[r²SCAN+rVV10] a-Hf19.5Nb7.6Al6O66.9 (remark: a learned potential made the glass): material density = 7.491 g/cc, tensile modulus = 151.326 GPa, ⟨CN_cation⟩ = 6.118, avg. bond length = 2.045 Å, energy of formation ΔEf = -3.425 eV per atom
[r²SCAN+rVV10] SnClF (No. 62): electron effective mass m* = 0.60 m_e
[r²SCAN] Sc-Rh-Ir compound Sc2RhIr (No. 225): interband part of Im ε(ω) at a photon energy of 0.5 eV = 110, interband part of Im ε(ω) at a photon energy of 0.75 eV = 97, interband part of Im ε(ω) at a photon energy of 1 eV = 48, interband part of Im ε(ω) at a photon energy of 1.25 eV = 30, interband part of Im ε(ω) at a photon energy of 1.5 eV = 21, interband part of Im ε(ω) at a photon energy of 2 eV = 9.4
[r²SCAN] Ba-Sr-Ca compound Ba2Sr3Ca2 (No. 12): unsigned quadrupole coupling constant (QCC) of Ca = 0.179 MHz, highest nuclear quadrupole resonance frequency of calcium = 0.038 MHz
[r²SCAN] Sr-Cu compound SrCu2 (No. 191): volume = 22 Å3/atom
[r²SCAN+rVV10] NdSe(100) (Fm-3m)/Cu(100) (Fm-3m), lattice match 3: work per unit area to separate the interface into two free surfaces = 1.76 J m-2, shortest film–substrate distance = 2.70 Å, work function of the film minus that of the substrate = -1.70 eV
[vdW-DF2] NiH3 (R-3c): volume = 8 Å3/atom
[r²SCAN+rVV10] C10H8N2O8Se2V2 (No. 2): maximum spin moment within an atomic sphere = 0.66 Bohr magnetons
[RPA+ on HSE06's orbitals] bixbyite In2O3, vanadium diffusing interstitially, charge state +3, unpaired electrons: 2 (remark: this method missed its lab check): three-dimensional diffusion barrier = 1.69 eV
[r²SCAN+rVV10] a-SiN:H (55 at.% Si, 8 at.% N and 37 at.% H, 1.890 g/cc) (remark: a learned potential made the glass): calculated pressure = 0.7 GPa
[isotropic Eliashberg theory in r²SCAN] Y-Mg-Nb compound YMg4Nb3 (No. 123), spin-orbit: if heavy: Tc (isotropic Migdal–Eliashberg) = 1.7 K
[r²SCAN] rhodium chromium silicide Rh2CrSi (No. 139): maximum spin moment within an atomic sphere = 2.74 Bohr magnetons